Computed values

Calculations on Ti3TaAl4 in #5 with BEEF-vdW yield a ΔEf of -0.3 eV/atom.
Calculations on TiTa2NiAl8 in Fmmm (Fmmm order with 100% unlike pairs) with r²SCAN yield a ΔEf of -0.3 eV/atom.
Calculations on Sc5Ru4Au in P4/mmm with GGA-PBEsol yield a ΔEf of -0.6 eV/atom.
With GGA-PBEsol, we obtain for Sc5Co4Pb in #123 a ΔEf of -0.4 eV/atom.
With GGA-PBEsol, we obtain for CaIn3 in #221 a ΔEf of -0.4 eV/atom.
Calculations on Mn4Si in Pm-3m with r²SCAN yield a ΔEf of 0.4 eV/atom.
With r²SCAN, we obtain for Fe2Pt in #71 a ΔEf of -0.2 eV/atom.
With r²SCAN, we obtain for D019 Fe3Sn in P63/mmc a ΔEf of 0.1 eV/atom.